Computed values

Compound	Symmetry	Case	Theory	Remark	Result
Ga5RhY	P4/mmm, tetragonal	-	DFT (r2SCAN)	-	shortest Rh–Ga distance 2.53 Å; dNN(Ga–Ga) 2.67 Å; shortest Y–Ga distance 2.99 Å
Y2CuGe2O8	Cm	-	r2SCAN+U	-	shortest Ge–O distance 1.75 Å; shortest Cu–O distance 1.88 Å; shortest Y–O distance 2.23 Å
BaBr2P2Sr3	Cm, monoclinic	-	r2SCAN+rVV10	-	electron DOS mass mde 1.0 mₑ; NC (300 K) 2.6e+19 per cm³; energy separation to the next conduction band 0.53 eV; effective mass of a hole (m*h) 4.6 mₑ; hole DOS mass mdh 8.7 mₑ; valence-band effective DOS at 300 K 6.4e+20 per cm³
CaLaN2Rh2	P-4m2, tetragonal	-	DFT (r2SCAN)	-	shortest Rh–N distance 1.89 Å; shortest Ca–N distance 2.57 Å; shortest La–N distance 2.65 Å
Hf2TeSe3	P-3m1	-	r2SCAN+rVV10 shifted to the HSE06 gap	-	computed blueshift of the absorption onset from the bandgap 0.21 eV; photon energy hν at the 10 per micron onset of direct absorption 1.77 eV; direct contribution to the absorption coefficient at 589 nm 35 per μm; ideal solar cell efficiency for a 0.5 μm thick absorber with direct absorption only 13.9 %
ScMgPd4Sn2	R-3m	-	DFT (r2SCAN)	-	CIELAB lightness L* 73; color coordinate a* -3; CIE 1976 b* coordinate 4; chroma in the CIE L*a*b* colour space 5
CoGa2La	Cmcm, orthorhombic	-	DFT (r2SCAN)	-	plasma frequency ωp 3.64 eV; rms Fermi velocity ⟨v_F²⟩^(1/2) 4.17 ×10⁵ m/s; product of resistivity and mean free path 16.5 ×10⁻¹⁶ Ω m²; ħω_p,min 3.55 eV; largest principal plasma frequency 3.70 eV; product of resistivity and electron mean free path along the most favourable axis 15.3 ×10⁻¹⁶ Ω m²
C11H14N2O5	P2_1, monoclinic	-	r2SCAN+rVV10	-	electron DOS mass mde 5.4 mₑ; NC (300 K) 3.2e+20 per cm³; energy separation to the next conduction band 0.00 eV; hole DOS mass mdh 17 mₑ; valence-band effective DOS at 300 K 1.7e+21 per cm³; ΔE(VB1–VB2) 0.00 eV
Ga2MgN4Sn	I-42m, tetragonal	calculated at 600 K	DFT (r2SCAN)	-	ω at 50% κph accumulation (100 nm grains) 108 cm-1; ω at 90% κph accumulation (100 nm grains) 216 cm-1
delafossite AgLuO2	-	-	hybrid DFT (HSE06)	-	computed smallest direct band-gap energy Eg,dir 4.37 eV; computed band gap including spin-orbit coupling 3.48 eV; ρ 8.26 g/cm^3; decomposition energy ΔEd (compound minus competing phases) -14 meV/atom
C16H12Br2N2	Cc	-	r2SCAN+rVV10	-	energy above the convex hull 282 meV/atom; cohesion energy 5.11 eV/atom; ρ 1.88 g/cm^3
AlSb (110)/PtS (100)	-	-	r2SCAN+rVV10	-	work of separation 1.50 J/m²; shortest interfacial contact distance 2.31 Å; dipole-induced potential shift at the interface -0.08 eV
BiGa3O6	Pbcm, orthorhombic	-	r2SCAN+rVV10	-	E_form -1.94 eV/atom
MoO8SiY2	I-4, tetragonal	holes in the valence band	r2SCAN + SOC	The holes are so heavy that they may hop rather than move in bands, which the calculation assumes	Seebeck coefficient at 300 K and a carrier concentration of 1e+18 cm⁻³ 821 μV K⁻¹; Seebeck coefficient at 300 K and a carrier concentration of 1e+19 cm⁻³ 623 μV K⁻¹; Seebeck coefficient at 300 K and a carrier concentration of 1e+20 cm⁻³ 425 μV K⁻¹; Seebeck coefficient at 300 K and a carrier concentration of 1e+21 cm⁻³ 227 μV K⁻¹
AuBiPd2	Fm-3m, cubic	-	hybrid DFT (HSE06)	-	computed energy gap 0.00 eV
LaO9Ta3	Pnma, orthorhombic	chlorine dopant on an oxygen site, Wyck. 4c, x/a = 0.44, y/b = 0.25, z/c = 0.52	r2SCAN with HSE06 band edges	further charges may be stable	(−/+) CTL above the VBM 3.80 eV; (−/+) CTL below the CBM 0.50 eV
Ca2DyS3	P-3m1, trigonal	-	hybrid DFT (HSE06)	-	computed energy gap 0.00 eV
Mo4Ta3W2	P-3m1, trigonal	-	r2SCAN+rVV10	-	ρ 14.74 g/cm^3; decomposition energy ΔEd (compound minus competing phases) 32 meV/atom; cohesion energy 7.45 eV/atom; density of states at the Fermi level 0.40 per eV per atom
Li3NbO4	I-42m	-	PET-OMat-S (machine-learned potential)	-	lowest optical-branch frequency at the BZ center (negative for an imaginary mode) 245.3 cm-1
AgO8P2Pt	P-1, triclinic	-	DFT (r2SCAN)	-	⟨V_Bader⟩(Ag) 24.1 Å3; ⟨V_Bader⟩(Pt) 11.7 Å3; ⟨V_Bader⟩(P) 2.9 Å3; ⟨V_Bader⟩(O) 14.3 Å3
Zr(O2)(SO4)	Pnma	-	DFT (r2SCAN)	-	ΔE(VB1–VB2) 0.00 eV
CoNi2P	Pnma	-	DFT (r2SCAN)	-	⟨V_Bader⟩(Co) 10.8 Å3; ⟨V_Bader⟩(Ni) 10.4 Å3; ⟨V_Bader⟩(P) 12.2 Å3
Y3Ge4 (001)/MgSiN2 (010) interface	-	-	r2SCAN+rVV10 with HSE06 band edges	this method failed a lab check: a barrier's change between two metals on one substrate	electron Schottky barrier 3.03 eV; hole Schottky barrier 2.56 eV
Cu15Nb2S20Ta3	P-42m, tetragonal	-	DFT (r2SCAN)	-	average volume per atom 20.7 Å³/atom